crystal  symmetry  method  remark  result
cubic V₇Rh  Im-3m, No. 229  BEEF-vdW  -  cell volume V (16 atoms) 215.0 Å³
hexagonal Na₂MgSn  P6₃/mmc, No. 194  DFT (r2SCAN)  -  cell volume (Z = 2) 220.5 Å³
tetragonal BaAgAsO₄  P-42c, No. 112  SevenNet-0+D3(BJ) (machine-learned potential)  -  unit-cell volume 306.1 Å³; number of atoms in the cell 14
PtMoS4  C2/m  r2SCAN+rVV10  -  unit cell volume 226.0 Å³; number of formula units Z 2; volume per atom 18.83 Å³
tetragonal Mg₂YPO₂  I4/mmm, No. 139  DFT-PBEsol  -  unit cell volume (Z = 2) 176.3 Å³
monoclinic Sn₂Ge₃Si₃  Pm, No. 6  GFN1-xTB (tight binding)  -  unit cell volume 201.4 Å³; number of formula units Z 1
monoclinic Sc₃Se₂Br₅  C2/m, No. 12  rev-vdW-DF2  -  unit-cell volume 555.4 Å³; number of formula units Z 2; volume per atom 27.77 Å³
tetragonal CaRh₂P₂  I4/mmm, No. 139  MACE-MPA-0 (machine-learned potential)  -  cell volume V (Z = 2) 158.8 Å³; volume per atom 15.88 Å³
tetragonal Zr₂Si (dizirconium silicide)  I4/mcm, No. 140  DFT-PBE  -  cell volume (12 atoms) 233.3 Å³
trigonal ZnNbF₆  P312, No. 149  SevenNet-l3i5 (machine-learned potential)  -  volume of the unit cell 112.6 Å³; number of atoms in the cell 8; volume per atom 14.08 Å³
PtPdNi2Si3Ge  Pm  DFT-PBEsol  -  volume of the unit cell (Z = 1) 108.6 Å³; volume per atom 13.57 Å³
tetragonal AgCuHgSiS₄  I-4, No. 82  DFT (r2SCAN)  -  unit cell volume 331.2 Å³; number of formula units Z 2
trigonal ordered Mg₀.₁₂₅Zn₀.₈₇₅S₀.₇₅Se₀.₂₅  P3m1, No. 156  DFT-PBEsol  -  unit cell volume (16 atoms) 326.1 Å³
orthorhombic TiVO₄  P2₁2₁2₁, No. 19  r2SCAN+U  -  volume of the unit cell 217.7 Å³; number of atoms in the cell 24; volume per atom 9.070 Å³
rhombohedral TlTbSe₂  R-3m, No. 166  r2SCAN+rVV10  -  unit cell volume (hexagonal axes, Z = 3) 343.6 Å³; volume per atom 28.63 Å³
MgPb2Br6  P-31m  PET-MAD-S 1.6+D3(BJ) (machine-learned potential)  -  unit cell volume 288.1 Å³; number of atoms in the cell 9
perovskite potassium trifluoroferrate(II)  -  DFT-PBEsol  not the ground state  cell volume 68.15 Å³; number of atoms in the cell 5
monoclinic BaSrN₆Cl₂  Pm, No. 6  N12  -  conventional cell volume 179.8 Å³; number of formula units Z 1
hexagonal BaCuAu  P6₃/mmc, No. 194  r2SCAN+rVV10  -  unit cell volume (Z = 2) 155.5 Å³; volume per atom 25.91 Å³
KLaSiSe2S2  P21  DFT (r2SCAN)  -  volume of the conventional unit cell (Z = 2) 394.1 Å³
tetragonal Sc₂NbGaC  P4/mmm, No. 123  WC  -  unit cell volume (5 atoms) 82.77 Å³
hexagonal MgCl₂ (anhydrous magnesium chloride)  P6₃/mmc, No. 194  PET-OMat-S (machine-learned potential)  -  volume of the unit cell 159.1 Å³; number of atoms in the cell 6
orthorhombic Cu₂SnTe₃  Imm2, No. 44  PET-OMat-S (machine-learned potential)  -  volume of the conventional unit cell (Z = 2) 352.8 Å³
orthorhombic Cu₂P₃O₉  Cmcm, No. 63  DFT (r2SCAN)  -  unit cell volume (56 atoms) 691.6 Å³; volume per atom 12.35 Å³
orthorhombic ordered Sn₀.₂Ge₀.₄Si₀.₄  Imm2, No. 44  GFN1-xTB (tight binding)  -  conventional cell volume (20 atoms) 494.5 Å³
rhombohedral Sn₂CGe  R3m, No. 160  PET-MAD-S 1.6 (machine-learned potential)  -  cell volume (hexagonal axes, 12 atoms) 262.8 Å³
tetragonal Hg₄ZnS₅  I-4m2, No. 119  optB88-vdW  -  cell volume 507.4 Å³; number of formula units Z 2
tetragonal Pd₅Cu  P4/mmm, No. 123  OFR2  -  unit cell volume 84.62 Å³; number of atoms in the cell 6
RhO2F6  P-1  MACE-MPA-0+D3(BJ) (machine-learned potential)  -  volume of the unit cell 143.9 Å³; number of formula units Z 1
PGaSO6  P312  r2SCAN+D3(BJ)  -  cell volume (9 atoms) 85.04 Å³
tetragonal CaPt₂Ge₂  P4/nmm, No. 129  DFT (r2SCAN)  -  cell volume V (Z = 2) 187.8 Å³; volume per atom 18.78 Å³
monoclinic Ga₂AlTaSb₂O₁₂  P2/c, No. 13  DFT (r2SCAN)  -  conventional cell volume 375.5 Å³; number of formula units Z 2